DFT results

formula	space group	functional	remark	magnetic moment per formula unit [μB]
VF3	Pm-3m	optB88-vdW	-	2.0
Ni2O7Cl	P-3	r2SCAN meta-GGA	the magnetic order is undecided	1.0